Formula & Space group & Theory & Entropy of lattice vibrations at 50 K [J/(mol K)] & Entropy of lattice vibrations at 100 K [J/(mol K)] & Entropy of lattice vibrations at 200 K [J/(mol K)] & Entropy of lattice vibrations at 298 K [J/(mol K)] & Entropy of lattice vibrations at 600 K [J/(mol K)] & Entropy of lattice vibrations at 1000 K [J/(mol K)] & experimental value \\
\hline
hexagonal HfMn2 & P63/mmc, #194 & r2SCAN & 6.9 & 28.5 & 67.8 & 94.8 & 145.2 & 183.3 & - \\
triclinic P2S7 & P-1, #2 & r2SCAN+rVV10 & 32.4 & 83.7 & 173.7 & 243.0 & 384.3 & 495.0 & - \\
tetragonal Ti2In5 & P4/mbm, #127 & r2SCAN & 33.6 & 102.9 & 204.4 & 270.2 & 389.2 & 478.1 & - \\
rhombohedral Ta2Ru3Sn2 & R3m, #160 & r2SCAN & 16.8 & 69.3 & 163.1 & 226.8 & 345.1 & 433.3 & - \\
monoclinic Cs2Na2IrO4 & C2/m, #12 & r2SCAN & 41.4 & 107.1 & 209.7 & 282.6 & 426.6 & 538.2 & - \\
SrCaTi2Ge2O10 & P21 & r2SCAN & 16 & 69 & 192 & 299 & 534 & 728 & - \\
tetragonal Cu2FeSnS4 & P-42m, #111 & r2SCAN & 29.6 & 85.6 & 181.6 & 251.2 & 384.0 & 484.0 & - \\
anti-post-perovskite V3PN & - & r2SCAN & 3.5 & 20.0 & 62.5 & 99.0 & 176.5 & 237.5 & - \\
monoclinic NaAu(SO4)2 & P21/c, #14 & r2SCAN & 32 & 84 & 172 & 242 & 404 & 542 & - \\
monoclinic Ba2ZnAsN & P21/m, #11 & r2SCAN+rVV10 & 27.5 & 74.5 & 142.5 & 187.5 & 271.5 & 334.5 & - \\
orthorhombic MgMnSnO4 & Imma, #74 & r2SCAN+U & 6.3 & 26.6 & 79.1 & 127.4 & 233.1 & 318.5 & - \\
cubic ZnTe & F-43m, #216 & r2SCAN+rVV10 & 13.2 & 33.2 & 62.4 & 81.2 & 115.4 & 140.6 & standard entropy 77.8 J/(mol K) (zincblende, 298 K) \\